DFT results

Task: estimate the r²SCAN+SOC result for mobile electrons in K3VO(CO3)(O2)2 (space group Cm) (remark: The electrons are so heavy that they may hop rather than move in bands, which the calculation assumes).
Answer: 600 K Seebeck coefficient when doped to 1e+18 carriers per cubic centimeter -780 μV/K, 600 K Seebeck coefficient when doped to 1e+19 carriers per cubic centimeter -582 μV/K, 600 K Seebeck coefficient when doped to 1e+20 carriers per cubic centimeter -382 μV/K and 600 K Seebeck coefficient when doped to 1e+21 carriers per cubic centimeter -178 μV/K